Simulation summary

With r²SCAN+U, we obtain for RbLiPuCl5 (rubidium lithium plutonium chloride) (space group C2/c, #15) a net magnetic moment of 5.00 μB per formula unit.

With r²SCAN+rVV10, we obtain for RbTlIrCl6 (rubidium thallium iridium chloride) (space group P312, #149) a net magnetic moment of 0.00 μB per formula unit.